First-principles data

AlSb(110)–Pt₇Cu interface by r2SCAN -> interface energy E_int -2.42 J m-2
InGaP₂(001)–TiS interface by r2SCAN -> interface energy E_int 0.93 J m-2
Ge(111)–Hf₅Sn₃ interface by r2SCAN -> interface energy E_int 0.19 J m-2
Si(111)–Sc₅Si₃ interface, with segregated As by r2SCAN -> interface energy E_int 0.27 J m-2
β-Ga₂O₃(001)–Au interface by r2SCAN -> interface energy E_int 1.88 J m-2
BP(110)–GdSi interface by r2SCAN -> interface energy E_int 0.88 J m-2
Si(110)–HfN interface by r2SCAN -> interface energy E_int 1.31 J m-2
TaSi2 on Si(001), with segregated Sc by r2SCAN -> interface energy E_int 1.24 J m-2
diamond(110)–Mo₂N interface by r2SCAN -> interface energy E_int 3.52 J m-2
Cd₂SeTe(001)–NbCr₂ interface by r2SCAN -> interface energy E_int 0.64 J m-2
TiNi2Ga on BAs(110) by r2SCAN -> interface energy E_int 1.15 J m-2
GaAs(110)–NbB₂ interface by r2SCAN -> interface energy E_int 1.20 J m-2
Ge(100)–VGe₂ interface by r2SCAN -> interface energy E_int 1.07 J m-2
AlP(110)–Ta₅Sb₄ interface by r2SCAN -> interface energy E_int 1.23 J m-2
ZnS(110)–IrGe interface by r2SCAN -> interface energy E_int 1.19 J m-2
AlGaN₂(0001)–LaC₂ interface by r2SCAN -> interface energy E_int 0.62 J m-2
Cd₂SeTe(001)–NiGe interface by r2SCAN -> interface energy E_int 1.20 J m-2
SiGe(100)–NbRh interface by r2SCAN -> interface energy E_int 0.02 J m-2
K on AlN(000-1) by r2SCAN -> interface energy E_int 2.24 J m-2
GaN(0001)–NbCr₂ interface by r2SCAN -> interface energy E_int 1.47 J m-2
SiGe(110)–Re₃B interface by r2SCAN -> interface energy E_int 1.39 J m-2
CdS(0001)–Zr interface by r2SCAN -> interface energy E_int -1.98 J m-2
Nb2Se3 on ZnO(10-10) by r2SCAN -> interface energy E_int 1.16 J m-2
Hf2Pd on GaN(10-10) by r2SCAN -> interface energy E_int -0.54 J m-2